Simulation summary

AuPt4 (R-3m, rhombohedral) / r2SCAN / R at λ = 450 nm: 69 % / R at λ = 550 nm: 72 % / R at λ = 633 nm: 74 % / R at λ = 650 nm: 75 %
Ca4NPd2 (I4/mmm, tetragonal) / r2SCAN / Pd 4d electron count per atom (filled states): 9.8 / Pd 4d-band center vs. EF (occupied states): -2.59 eV / N 2p electron count per atom (filled states): 4.9 / N 2p-band center vs. EF (occupied states): -2.11 eV
AgInLa6Zn4 (I4/mmm, tetragonal), +2.4% strain along [001], no Poisson relaxation / PBEsol / electronic DOS in a window of about ±0.4 eV centered on the Fermi energy: 0.978 states/eV per atom / energy difference ΔE with respect to the unstrained lattice: 3.160 meV/atom / uniaxial stress (+ tensile, − compressive): 1.558 GPa
NiSc5Zn4 (P4/mmm, tetragonal) / r2SCAN / bulk elastic modulus: 88 GPa
La3Sb5Ti (P6_3/mcm, hexagonal) / r2SCAN+rVV10 / interband part of Im ε(ω) at a photon energy of 3 eV: 16 / interband part of Im ε(ω) at a photon energy of 5 eV: 9.6
Cu3Pt5 (Cmmm, orthorhombic) / r2SCAN / ρλ along the worst axis: 9.84 ×10⁻¹⁶ Ω m²
interface of InSb with In0.8125Al0.1875Sb grown on InSb(001) / HSE06 with spin–orbit coupling / conduction band lineup (In0.8125Al0.1875Sb measured from InSb): 0.189 eV / valence band lineup (InSb measured from In0.8125Al0.1875Sb): 0.042 eV / calculated energy gap of InSb: 0.077 eV / calculated energy gap of In0.8125Al0.1875Sb: 0.309 eV
PtRh7Ru4 (P-1, triclinic) / r2SCAN / atomic volume: 13.8 A^3/atom
Mo3CrGa2C2 (P3m1) / r2SCAN (remark: metallic, and in good metals electrons carry most of the heat) / B/G: 1.81 / longitudinal wave velocity: 6.37 km s⁻¹ / speed of sound (transverse waves): 3.59 km s⁻¹ / vm: 3.99 km s⁻¹ / TD: 507 K / κph,min: 1.4 W/(m·K)
BaLiO4P (P6_3, hexagonal) / r2SCAN shifted to the HSE06 gap / RI at 589 nm (polarization ⊥ c): 1.64 / refractive index at 589 nm for light polarized along c: 1.65
CuFeSe2 (P-42m), at 300 K / r2SCAN / phonon frequency below which 50% of the heat is carried for a grain size of 100 nm: 38 1/cm / phonon frequency below which 90% of the heat is carried for a grain size of 100 nm: 76 1/cm
CrMnRh2 (P4/mmm, tetragonal) / r2SCAN / interband part of Im ε(ω) at a photon energy of 0.5 eV: 50 / interband part of Im ε(ω) at a photon energy of 0.75 eV: 55 / interband part of Im ε(ω) at a photon energy of 1 eV: 41 / interband part of Im ε(ω) at a photon energy of 1.25 eV: 42 / interband part of Im ε(ω) at a photon energy of 1.5 eV: 35 / interband part of Im ε(ω) at a photon energy of 2 eV: 27
Ge2Te3 (P-31m, trigonal) / r2SCAN+rVV10 / stiffness matrix element C11: 76.3 GPa / stiffness matrix element C12: 31.6 GPa / stiffness matrix element C13: 15.0 GPa / stiffness matrix element C33: 37.3 GPa / stiffness matrix element C44: 7.3 GPa / stiffness matrix element C15: 4.5 GPa
AlCu2F6 (Pnnm, orthorhombic) / HSE06 / calculated band gap: 0.52 eV
trigonal Te (P3121) / AMSET without the carriers' screening of phonons (r2SCAN's bands fitted to HSE06's, with spin-orbit coupling) / thermoelectric power from AMSET for 10¹⁹ electrons/cm³ at 300 K: -100 μV K⁻¹ / intrinsic electron–polar-phonon scattering rate at 300 K: 5.5 per ps / polar optical phonon (POP) fraction of intrinsic electron scattering at 300 K: 75 %
MgS (R3m, rhombohedral), negative charge carriers (e⁻) / HSE06 with spin–orbit coupling / maximum PF/τ at 300 K: 2.1 ×10¹⁰ W/(m K² s) / maximum PF/τ at 600 K: 5.8 ×10¹⁰ W/(m K² s) / maximum PF/τ at 900 K: 11 ×10¹⁰ W/(m K² s)